DFT results

Within r²SCAN, CaLaY<sub>2</sub>Fe (space group #123) is found to have a number of electrons in occupied 5d states per La atom of 2.6, an occupied La 5d band center relative to the Fermi level of -1.36 eV, a number of electrons in occupied 4f states per La atom of 0.2, an occupied La 4f band center relative to the Fermi level of -0.90 eV, a number of electrons in occupied 4d states per Y atom of 2.0 and an occupied Y 4d band center relative to the Fermi level of -1.27 eV. K3LiSiO4 (space group P21/c) was studied in r²SCAN, where its number of electrons in occupied 3p states per K atom equals 5.9, its potassium 3p band centre (filled states only, valence band top at zero) equals -12.27 eV, its number of electrons in occupied 3p states per Si atom equals 0.9, its silicon 3p band centre (filled states only, valence band top at zero) equals -3.08 eV, its number of electrons in occupied 2p states per O atom equals 5.3 and its oxygen 2p band centre (filled states only, valence band top at zero) equals -1.56 eV. Within r²SCAN, face-centered cubic rubidium is found to have a number of electrons in occupied 4p states per Rb atom of 6.0 and an occupied Rb 4p band center relative to the Fermi level of -13.67 eV. Within r²SCAN, NaAlUO<sub>5</sub> (space group #15) is found to have a number of electrons in occupied 2p states per O atom of 4.8 and an oxygen 2p band centre (filled states only, valence band top at zero) of -1.97 eV. HAsTeO<sub>5</sub> (space group #14) was studied in r2SCAN+rVV10, where its number of electrons in occupied 5s states per Te atom equals 1.5, its tellurium 5s band centre (filled states only, valence band top at zero) equals -7.97 eV, its number of electrons in occupied 5p states per Te atom equals 1.8, its tellurium 5p band centre (filled states only, valence band top at zero) equals -4.31 eV, its number of electrons in occupied 2p states per O atom equals 5.0 and its oxygen 2p band centre (filled states only, valence band top at zero) equals -2.78 eV. Within r²SCAN, Sr<sub>2</sub>(CN<sub>2</sub>)Cl<sub>2</sub> (space group #12) is found to have a number of electrons in occupied 2p states per C atom of 1.9, a carbon 2p band centre (filled states only, valence band top at zero) of -4.21 eV, a number of electrons in occupied 2p states per N atom of 4.1, a nitrogen 2p band centre (filled states only, valence band top at zero) of -2.36 eV, a number of electrons in occupied 3p states per Cl atom of 5.8 and a chlorine 3p band centre (filled states only, valence band top at zero) of -2.37 eV. Within r²SCAN, TlCuPS<sub>3</sub> (space group #14) is found to have a number of electrons in occupied 6s states per Tl atom of 1.9, a thallium 6s band centre (filled states only, valence band top at zero) of -4.40 eV, a number of electrons in occupied 6p states per Tl atom of 0.9, a number of electrons in occupied 3d states per Cu atom of 9.7, a copper 3d band centre (filled states only, valence band top at zero) of -1.37 eV and a number of electrons in occupied 3p states per P atom of 2.9. Within r2SCAN+rVV10, C28H36N2 (space group P-1) is found to have a number of electrons in occupied 2p states per C atom of 2.9, a carbon 2p band centre (filled states only, valence band top at zero) of -4.27 eV, a number of electrons in occupied 1s states per H atom of 0.7, a hydrogen 1s band centre (filled states only, valence band top at zero) of -5.04 eV, a number of electrons in occupied 2p states per N atom of 3.5 and a nitrogen 2p band centre (filled states only, valence band top at zero) of -3.05 eV. MnHf3Se8 (space group R-3m) was studied in r2SCAN+rVV10, where its number of electrons in occupied 3d states per Mn atom equals 5.3, its occupied Mn 3d band center relative to the Fermi level equals -3.46 eV, its number of electrons in occupied 5d states per Hf atom equals 2.7, its number of electrons in occupied 4p states per Se atom equals 4.5 and its occupied Se 4p band center relative to the Fermi level equals -2.60 eV. Within r²SCAN, Sc8RhSn2 (space group Immm) is found to have a number of electrons in occupied 5p states per Sn atom of 3.5 and an occupied Sn 5p band center relative to the Fermi level of -2.85 eV. Rb2Ni(H2P2O7)2·2H2O (space group P-1) was studied in r2SCAN+U, where its number of electrons in occupied 3p states per P atom equals 1.1, its phosphorus 3p band centre (filled states only, valence band top at zero) equals -5.48 eV, its number of electrons in occupied 2p states per O atom equals 5.0 and its oxygen 2p band centre (filled states only, valence band top at zero) equals -3.16 eV. Within r2SCAN+rVV10, Mg<sub>5</sub>Te<sub>4</sub>Se (space group #156) is found to have a number of electrons in occupied 5s states per Te atom of 1.9, a tellurium 5s band centre (filled states only, valence band top at zero) of -10.06 eV, a number of electrons in occupied 5p states per Te atom of 5.4, a tellurium 5p band centre (filled states only, valence band top at zero) of -1.56 eV, a number of electrons in occupied 4p states per Se atom of 5.4 and a selenium 4p band centre (filled states only, valence band top at zero) of -2.14 eV. SrIn<sub>6</sub>Sn (space group #65) was studied in r²SCAN, where its number of electrons in occupied 5p states per Sn atom equals 2.6 and its occupied Sn 5p band center relative to the Fermi level equals -2.79 eV. strontium pyroborate (space group #14) was studied in r²SCAN, where its number of electrons in occupied 2p states per B atom equals 1.1, its boron 2p band centre (filled states only, valence band top at zero) equals -4.07 eV, its number of electrons in occupied 2p states per O atom equals 5.1 and its oxygen 2p band centre (filled states only, valence band top at zero) equals -2.33 eV. Within r²SCAN, BaPdCuP2 (space group I-4m2) is found to have a number of electrons in occupied 3p states per P atom of 4.0 and an occupied P 3p band center relative to the Fermi level of -3.68 eV. BaCdOTe (space group #186) was studied in r2SCAN+rVV10, where its number of electrons in occupied 5s states per Te atom equals 1.9, its tellurium 5s band centre (filled states only, valence band top at zero) equals -10.52 eV, its number of electrons in occupied 5p states per Te atom equals 5.2 and its tellurium 5p band centre (filled states only, valence band top at zero) equals -1.82 eV. Within r2SCAN+rVV10, BaMgBi<sub>3</sub> (space group #57) is found to have a number of electrons in occupied 5p states per Ba atom of 6.0, an occupied Ba 5p band center relative to the Fermi level of -13.64 eV, a number of electrons in occupied 6s states per Bi atom of 1.9, an occupied Bi 6s band center relative to the Fermi level of -10.60 eV, a number of electrons in occupied 6p states per Bi atom of 3.9 and an occupied Bi 6p band center relative to the Fermi level of -2.11 eV. Within r2SCAN+rVV10, CsBaBiCl6 (space group P-31c) is found to have a number of electrons in occupied 6p states per Bi atom of 1.8, a number of electrons in occupied 3p states per Cl atom of 5.6 and a chlorine 3p band centre (filled states only, valence band top at zero) of -1.31 eV. Within r²SCAN, Ni<sub>2</sub>AuSn<sub>4</sub> (space group #166) is found to have a number of electrons in occupied 5p states per Sn atom of 2.7 and an occupied Sn 5p band center relative to the Fermi level of -3.75 eV. Within r²SCAN, Rb<sub>2</sub>K<sub>3</sub>NaF<sub>6</sub> (space group #12) is found to have a number of electrons in occupied 4p states per Rb atom of 6.0, a rubidium 4p band centre (filled states only, valence band top at zero) of -7.15 eV, a number of electrons in occupied 3p states per K atom of 6.0, a potassium 3p band centre (filled states only, valence band top at zero) of -9.85 eV, a number of electrons in occupied 2p states per F atom of 5.8 and a fluorine 2p band centre (filled states only, valence band top at zero) of -0.34 eV. NpCoBeP<sub>2</sub> (space group #119) was studied in r²SCAN, where its number of electrons in occupied 6d states per Np atom equals 2.6, its number of electrons in occupied 5f states per Np atom equals 4.2, its occupied Np 5f band center relative to the Fermi level equals -0.96 eV, its number of electrons in occupied 3d states per Co atom equals 8.0, its occupied Co 3d band center relative to the Fermi level equals -2.04 eV and its number of electrons in occupied 3p states per P atom equals 3.4. Ta<sub>3</sub>W(PO<sub>4</sub>)<sub>6</sub> (space group #146) was studied in r2SCAN+U, where its number of electrons in occupied 2p states per O atom equals 5.0 and its oxygen 2p band centre (filled states only, valence band top at zero) equals -5.51 eV. Within r²SCAN, W<sub>2</sub>RuIr (space group #51) is found to have a number of electrons in occupied 5d states per W atom of 4.9, an occupied W 5d band center relative to the Fermi level of -3.04 eV, a number of electrons in occupied 4d states per Ru atom of 7.2, an occupied Ru 4d band center relative to the Fermi level of -2.79 eV, a number of electrons in occupied 5d states per Ir atom of 7.8 and an occupied Ir 5d band center relative to the Fermi level of -3.63 eV. Within r²SCAN, Y<sub>3</sub>Al<sub>3</sub>Ge<sub>2</sub> (space group #63) is found to have a number of electrons in occupied 4p states per Ge atom of 3.1 and an occupied Ge 4p band center relative to the Fermi level of -3.35 eV.